Calculated properties

| Compound | Space group | Functional | Remark | Result |
|---|---|---|---|---|
| Mn6O7F5 | C2 | r2SCAN+U | - | net magnetic moment 0.00 μB/formula unit |
| Mn2NiPd | P4/nmm | GGA-PBEsol | not the ground state | total magnetic moment 6.97 μB per formula unit |
| defect chalcopyrite CdAl2Te4 | I-4 | r²SCAN | - | total spin moment 0.00 μB/formula unit |
| FeCo9Ni2 | P3m1 | LDA | another spin order may be lower | net moment 17.23 μB/formula unit |
| Co4AuSn5 | P4/mmm | WC | another spin order may be lower | total magnetic moment 2.36 μB/formula unit |
| CuIn3P2Te2 | P-4m2 | r²SCAN | - | magnetic moment 0.00 μB/formula unit |
| BaLa2ZnS5 | I4/mcm | r2SCAN+rVV10 | - | total spin moment 0.00 μB per formula unit |
| cubic elpasolite Cs2NaLaBr6 | Fm-3m | HSE | - | magnetic moment 0.00 μB per formula unit |
| (S2Cl3)2(SO4) | C2 | r2SCAN+D4 | - | net magnetic moment 0.00 μB/formula unit |
| CuCdIn | Fmmm | r²SCAN | - | net magnetic moment 0.00 μB per formula unit |
| NbCrS5 | P21/m | GGA-PBEsol | - | total magnetic moment per formula unit 2.56 μB |
| Li2CeMnS4 | Imma | r²SCAN | - | total magnetic moment per formula unit 0.00 μB |
| MnPtS2 | R-3m | HSE | another spin order may be lower | magnetic moment 2.39 μB per formula unit |
| (As4S4)(S8)4 | C222 | r2SCAN+rVV10 | - | total magnetic moment per formula unit 0.00 μB |
| Pb2B2O5 | C2/c | r²SCAN | - | net moment per formula unit 0.00 μB |
| L10 FeNi | P4/mmm | r²SCAN | - | total spin moment per formula unit 3.42 μB |
| WMnAl4 | P6422 | r²SCAN | - | total spin moment 3.01 μB per formula unit |
| TlPbOI | C2/m | r2SCAN+rVV10 | - | magnetic moment 0.00 μB per formula unit |
| Eu2In | Pnma | r²SCAN | - | magnetic moment 0.00 μB/formula unit |
| Ta6CoGe2 | I422 | GGA-PBE | - | net moment per formula unit 0.00 μB |
| YCo2C2 | P63/mmc | r²SCAN | - | total magnetic moment per formula unit 0.00 Bohr magnetons |
| InTa7Mo2N10 | P-6m2 | r2SCAN+rVV10 | - | total magnetic moment 0.00 μB/formula unit |
| U4PdGa12 | Im-3m | r²SCAN | - | magnetic moment 0.00 μB/formula unit |
| SrAlGeH | P3m1 | GGA-PBE | - | total spin moment 0.00 μB/formula unit |